{"compound": "NbSb3O8", "space_group": "#7", "system": "evaluated at temperature T = 600 K", "method": "r²SCAN", "cubic-to-harmonic force ratio in percent at classical thermal displacements": 19, "four-phonon scattering as a percentage of all scattering of heat-carrying phonons": 21, "wave-like tunneling share of κL in percent": 45}
{"compound": "CdS", "space_group": "#156", "method": "HSE", "theoretical Eg^dir [eV]": 2.130, "lab value": "CdS (greenockite, P63mc): band gap 2.4 eV"}
{"compound": "Li4NiRuO6", "space_group": "#5", "method": "r2SCAN with spin–orbit coupling", "magnetic anisotropy constant K [MJ/m³]": 0.42, "magnetocrystalline anisotropy energy [meV per magnetic atom]": 0.14}
{"compound": "VO(PO4)", "space_group": "#85", "system": "oxygen vacancy, Wyckoff site 2c, atomic coordinates 0.25, 0.25, 0.75", "method": "HSE", "remark": "further charges may be stable", "(2+/+) defect level above the top of the valence band [eV]": 0.95, "(2+/+) defect level below the bottom of the conduction band [eV]": 2.15}
{"compound": "SrHgO2", "space_group": "#166", "method": "HSE", "theoretical smallest direct gap [eV]": 4.23, "theoretical E_gap with SO coupling [eV]": 3.96, "theoretical spin-orbit-corrected direct band-gap energy [eV]": 4.17}
{"compound": "Mg3NiRh2Sn3", "space_group": "#189", "method": "r²SCAN", "E_form [eV/atom]": -0.39}
{"compound": "YS2", "space_group": "#12", "method": "HSE", "theoretical smallest direct gap [eV]": 3.13}
{"compound": "TbCoSi3", "space_group": "#107", "method": "r²SCAN", "ħω_p (intraband, unscreened) [eV]": 4.10, "lowest principal unscreened plasma frequency [eV]": 3.52, "lowest-energy plasmon [eV]": 17.75, "αs (opaque sample) [%]": 43, "luminous transmittance T_lum for a 10 nm thin film [%]": 18, "width of the hyperbolic frequency range [eV]": 0.00}